Simulation summary

Task: estimate the PBEsol result for Fr2NbBr6 (Fm-3m).
Answer: unit-cell volume 1247 Å³ and number of atoms in the cell 36

Q: What does r2SCAN+U give for Ni₂MgO₄ (#141)?
A: The conventional cell volume is 278.9 Å³ and the number of atoms in the cell is 28.

Q: What does PBE give for AlGaY₂O₆ (#187)?
A: The volume of the conventional unit cell is 124.7 Å³, the number of atoms in the cell is 10 and the volume per atom is 12.47 Å³.

Task: estimate the PBEsol result for Ru₂ZrSi (#225).
Answer: unit cell volume 232.3 Å³ and number of formula units Z 4

Q: What does PBEsol give for Cr₂B₃ (#63)?
A: The unit-cell volume (20 atoms) is 153.0 Å³.

Q: What does r2SCAN give for NiCoThLa₁₀Sb₁₁ (#1)?
A: The unit cell volume is 778.8 Å³ and the number of formula units Z is 1.

Task: estimate the r2SCAN+rVV10 result for KAgSeCl6 (P312).
Answer: volume of the conventional unit cell 254.2 Å³ and number of atoms in the cell 9

Q: What does HSE06+D3 give for ZnY₂Te₄ (#227)?
A: The unit cell volume is 1779 Å³, the number of atoms in the cell is 56 and the volume per atom is 31.76 Å³.

Q: What does PET-OMAD-S+D3(BJ) (machine-learned potential) give for ZnMgS₂ (#26)?
A: The volume of the unit cell is 162.1 Å³ and the number of formula units Z is 2.

Task: estimate the PBEsol result for In₄N₂AsSb (#25).
Answer: unit cell volume (Z = 1) 178.4 Å³

Q: What does r2SCAN give for CsCoS2 (Immm)?
A: The conventional cell volume is 468.0 Å³, the number of atoms in the cell is 16 and the volume per atom is 29.25 Å³.

Q: What does MS1 give for PbCd₂S₂Te (#156)?
A: The volume of the unit cell (Z = 1) is 192.9 Å³ and the volume per atom is 32.15 Å³.